Computed values

Task: estimate the LDA (VWN) result for TaWS2Se2 (P-3m1).
Answer: density of states within about 0.4 eV of the Fermi energy 0.346 states/eV per atom

Q: What does DFT (r2SCAN) give for Li₃CuO₂ (Ibam)?
A: The mass density is 3.53 g cm⁻³, the formation energy with respect to competing phases is 22 meV/atom and the cohesive energy (E_coh) is 4.01 eV/atom.